Calculated properties

r²SCAN+D3(BJ) gives In₄Se₅S in Cm, #8 (+2.4% axial strain in the [010] direction) a lowest optical phonon frequency at Γ (imaginary shown as negative) of -25.10 cm^-1. HSE06 hybrid DFT predicts that AgCuBr6 in P312 has a lowest optical phonon frequency at Γ (imaginary shown as negative) of -66.74 cm^-1. HISS predicts that K₂TlCsI₄ in P2/m, #10 has a lowest optical phonon frequency at Γ (imaginary shown as negative) of 23.00 cm^-1. DFT (PBEsol) predicts that ThLaN₂I in P2₁/m, #11 has a lowest optical phonon frequency at Γ (imaginary shown as negative) of 39.71 cm^-1, a mean high-frequency relative permittivity of 6.246 and a long-wavelength index of refraction (isotropic average) of 2.499.